Simulation summary

crystal, symmetry, method, result
silicon, -, DFT (r2SCAN), unit cell volume 161.0 Å³; number of atoms in the cell 8; volume per atom 20.12 Å³
CuFe2O2Cl4, "P42/m, #84", r²SCAN+rVV10, unit cell volume (18 atoms) 387.7 Å³
SrPbZr2O6, "P4/mmm, #123", DFT-PBEsol, conventional cell volume 141.4 Å³; number of formula units Z 1; volume per atom 14.14 Å³
Ti3V2C5, C2/m, r²SCAN+rVV10, unit cell volume 191.0 Å³; number of formula units Z 2
Ba3HfO5, "Amm2, #38", DFT (r2SCAN), volume of the unit cell (36 atoms) 646.6 Å³; volume per atom 17.96 Å³
RbNaZrF6, "P312, #149", DFT (r2SCAN), unit cell volume 171.5 Å³; number of atoms in the cell 9; volume per atom 19.06 Å³
Sr2HfSnO6, "I4/m, #87", PBE+U, conventional cell volume (Z = 2) 279.6 Å³; volume per atom 13.98 Å³
Cs2MnPo2, "Ibam, #72", r²SCAN+rVV10, volume of the unit cell 912.0 Å³; number of formula units Z 4
PtMo3Te2Se6, "Pm, #6", rVV10, unit cell volume 276.9 Å³; number of atoms in the cell 12
tantalum arsenide, "Cmcm, #63", DFT (r2SCAN), unit cell volume (Z = 12) 407.5 Å³; volume per atom 16.98 Å³
MgS2, R-3m, DFT-PBEsol, conventional cell volume (hexagonal axes) 182.2 Å³; number of atoms in the cell 9; volume per atom 20.24 Å³
Mg4Zn2In, "R-3m, #166", DFT (r2SCAN), "unit cell volume (hexagonal axes, 21 atoms) 435.0 Å³"
In5GaN2P2As2, "P1, #1", DFT (r2SCAN), cell volume V (12 atoms) 260.1 Å³; volume per atom 21.67 Å³
Rb2Na4P6O18·6H2O, "P-1, #2", DFT (r2SCAN), cell volume V 564.5 Å³; number of atoms in the cell 48; volume per atom 11.76 Å³
Cs4Li4Se3S, "Cm, #8", DFT (r2SCAN), conventional cell volume 916.1 Å³; number of atoms in the cell 24; volume per atom 38.17 Å³
Au3VTe4, "P-42m, #111", DFT-PBEsol, unit cell volume 207.0 Å³; number of formula units Z 1; volume per atom 25.88 Å³